Simulation summary

* MgPd2Al in No. 123: DFT-r2SCAN elastic constant C11 227 GPa, elastic constant C12 63.0 GPa, elastic constant C13 122 GPa, elastic constant C33 164 GPa, elastic constant C44 75.3 GPa, elastic constant C66 21.3 GPa
* Ca7Cu17O24 in Pm: DFT-r2SCAN elastic constant C46 1.4 GPa
* BaPdSnBi in No. 63: r²SCAN+rVV10 elastic constant C11 82.8 GPa, elastic constant C12 37.3 GPa, elastic constant C13 30.7 GPa, elastic constant C22 92.6 GPa, elastic constant C23 52.2 GPa, elastic constant C33 103 GPa
* Mg2VWO6 in No. 1: r²SCAN+U elastic constant C44 107 GPa, elastic constant C55 97.8 GPa, elastic constant C66 102 GPa, elastic constant C14 -3.3 GPa, elastic constant C15 3.4 GPa, elastic constant C16 8.3 GPa
* TiNbZn2 in P4/mmm: DFT-r2SCAN elastic constant C11 197 GPa, elastic constant C12 100 GPa, elastic constant C13 106 GPa, elastic constant C33 189 GPa, elastic constant C44 120 GPa, elastic constant C66 38.5 GPa
* LaRhGa2Si in No. 44: DFT-r2SCAN elastic constant C44 47.9 GPa, elastic constant C55 33.6 GPa, elastic constant C66 43.8 GPa
* HfZr2Ni2Pd2As4 in No. 6: DFT-r2SCAN elastic constant C46 2.7 GPa
* Pd2PtAgB in No. 123: DFT-r2SCAN elastic constant C11 288 GPa, elastic constant C12 100 GPa, elastic constant C13 110 GPa, elastic constant C33 363 GPa, elastic constant C44 38.2 GPa, elastic constant C66 28.9 GPa
* TmIn3 in No. 221: DFT-r2SCAN elastic constant C11 94.1 GPa, elastic constant C12 47.0 GPa, elastic constant C44 27.2 GPa
* TmMn2 in No. 194: DFT-r2SCAN elastic constant C11 125 GPa, elastic constant C12 26.5 GPa, elastic constant C13 23.2 GPa, elastic constant C33 128 GPa, elastic constant C44 39.9 GPa
* Ba2(H2PO3)2(C2O4) in No. 15: r²SCAN+rVV10 elastic constant C44 12.6 GPa, elastic constant C55 24.1 GPa, elastic constant C66 19.9 GPa, elastic constant C15 -5.3 GPa, elastic constant C25 -4.8 GPa, elastic constant C35 -8.1 GPa
* C18H16CoN6O2S2 in No. 2: r²SCAN+rVV10 elastic constant C11 61.0 GPa, elastic constant C12 12.6 GPa, elastic constant C13 17.5 GPa, elastic constant C22 20.1 GPa, elastic constant C23 16.0 GPa, elastic constant C33 26.3 GPa
* C12H15N3S2 in No. 9: r²SCAN+rVV10 elastic constant C46 2.9 GPa
* Pt2Ge3 in No. 62: DFT-r2SCAN elastic constant C11 229 GPa, elastic constant C12 103 GPa, elastic constant C13 103 GPa, elastic constant C22 147 GPa, elastic constant C23 104 GPa, elastic constant C33 257 GPa
* C20H14O10Zn in No. 2: r²SCAN+rVV10 elastic constant C44 5.0 GPa, elastic constant C55 13.6 GPa, elastic constant C66 13.4 GPa, elastic constant C14 2.5 GPa, elastic constant C15 -1.9 GPa, elastic constant C16 -8.8 GPa
* epsilon-ferric oxyhydroxide: r²SCAN+U elastic constant C11 302 GPa, elastic constant C12 80.0 GPa, elastic constant C13 91.6 GPa, elastic constant C22 226 GPa, elastic constant C23 82.6 GPa, elastic constant C33 281 GPa